DFT results

Q: What does r²SCAN give for LaScSn (P4/nmm, #129)?
A: The cell volume (6 atoms) is 178.0 Å³.

Q: What does r²SCAN give for spinel CdAl₂O₄?
A: The cell volume V is 589.6 Å³, the number of atoms in the cell is 56 and the volume per atom is 10.53 Å³.

Q: What does r2SCAN+D4 give for HfSb₂O₆ (P3, #143)?
A: The unit cell volume is 122.0 Å³, the number of formula units Z is 1 and the volume per atom is 13.56 Å³.

Q: What does MS-B86bl give for Pt₂NiGa (P4/mmm, #123)?
A: The unit cell volume is 54.31 Å³, the number of formula units Z is 1 and the volume per atom is 13.58 Å³.

Task: estimate the PBEsol result for NbW₂Mo₅ (I4/mmm, #139).
Answer: conventional cell volume 250.2 Å³ and number of formula units Z 2

Q: What does r²SCAN give for Ag₂ZnSnS₂Te₂ (Fmm2, #42)?
A: The unit cell volume is 872.5 Å³ and the number of atoms in the cell is 32.

Q: What does HSE06 give for ZrTl₂Ga (Fmmm, #69)?
A: The unit cell volume (16 atoms) is 347.7 Å³ and the volume per atom is 21.73 Å³.

Task: estimate the HSE12 result for Ba3In2O6 (I4/mmm).
Answer: conventional cell volume (22 atoms) 377.8 Å³

Task: estimate the revTPSS result for SrAg₃Si₂ (P6/mmm, #191).
Answer: volume of the conventional unit cell (Z = 1) 117.4 Å³ and volume per atom 19.57 Å³

Task: estimate the vdW-DF-C09 result for SnPt₂S₃Se₃ (P3m1, #156).
Answer: volume of the conventional unit cell 186.8 Å³ and number of formula units Z 1

Task: estimate the PBE result for GdC2 (I4/mmm).
Answer: unit cell volume (6 atoms) 87.48 Å³

Task: estimate the PET-OMAD-S (machine-learned potential) result for Ti₂VMoN₂ (Imm2, #44).
Answer: unit-cell volume (Z = 2) 139.7 Å³

Q: What does r2SCAN+rVV10 give for Cd₁₂Ge₁₇B₈O₅₈ (P4̄, #81)?
A: The conventional cell volume is 1043 Å³, the number of formula units Z is 1 and the volume per atom is 10.98 Å³.

Q: What does rMS-RPBEl give for Cu₂InGaSe₄ (I4̄2m, #121)?
A: The unit cell volume (16 atoms) is 378.2 Å³ and the volume per atom is 23.64 Å³.

Task: estimate the MACE-MPA-0 (machine-learned potential) result for HfMoSi₄ (P4/mmm, #123).
Answer: unit-cell volume 86.13 Å³, number of atoms in the cell 6 and volume per atom 14.36 Å³

Task: estimate the PBEsol result for xenotime-type ScAsO₄.
Answer: unit cell volume 279.3 Å³, number of atoms in the cell 24 and volume per atom 11.64 Å³

Q: What does SevenNet-l3i5 (machine-learned potential) give for 4H-SiC?
A: The unit cell volume is 83.94 Å³, the number of atoms in the cell is 8 and the volume per atom is 10.49 Å³.

Task: estimate the PBEsol result for CrTe (I-4m2) (remark: not the ground state).
Answer: volume of the unit cell (Z = 2) 100.4 Å³ and volume per atom 25.09 Å³

Q: What does PBEsol give for Li₂TeF₆ (P3̄1m, #162)?
A: The cell volume V (Z = 1) is 104.1 Å³ and the volume per atom is 11.57 Å³.

Task: estimate the PBEsol result for Sc2SnSe4 (Fd-3m).
Answer: unit cell volume 1499 Å³ and number of formula units Z 8

Q: What does rSCAN give for Cd₂SnGeAs₄ (I4̄, #82)?
A: The cell volume V is 427.9 Å³ and the number of atoms in the cell is 16.

Q: What does PET-OMat-S (machine-learned potential) give for NbRuN₂Br₂ (P6̄m2, #187) (remark: doubtful: it relaxed to a cell whose proportions differ from the given one's by over 8%)?
A: The unit cell volume (6 atoms) is 112.3 Å³.

Task: estimate the r²SCAN result for Ta2W6NbMo (Amm2).
Answer: volume of the conventional unit cell 327.8 Å³ and number of atoms in the cell 20

Q: What does r²SCAN give for WNi₃ (Pmmn, #59)?
A: The unit-cell volume is 92.56 Å³ and the number of formula units Z is 2.

Task: estimate the r²SCAN result for Nb3VN4 (P63/mmc).
Answer: cell volume V (16 atoms) 167.5 Å³

Task: estimate the r²SCAN result for Hf3TiV8 (Cm).
Answer: unit cell volume 390.5 Å³ and number of formula units Z 2

Q: What does r²SCAN give for Pr₃FeAl₃Si₂ (P6̄2m, #189)?
A: The volume of the conventional unit cell is 191.0 Å³ and the number of formula units Z is 1.

Q: What does PBE+U give for Cs2KNiF6 (Fm-3m)?
A: The unit cell volume (Z = 4) is 756.4 Å³.

Q: What does PET-OMat-S (machine-learned potential) give for YMn2Pb2 (I4/mmm) (remark: not the ground state)?
A: The volume of the conventional unit cell (Z = 2) is 235.7 Å³.

Task: estimate the PBE result for Ta₂NbVO₁₀ (Pm, #6).
Answer: conventional cell volume (Z = 1) 192.5 Å³

Task: estimate the r2SCAN+U result for NaMnVO₄ (R3̄, #148).
Answer: unit-cell volume (hexagonal axes) 606.5 Å³, number of atoms in the cell 42 and volume per atom 14.44 Å³

Task: estimate the rSCAN result for NbAl₇ (Fm3̄m, #225).
Answer: cell volume (32 atoms) 512.8 Å³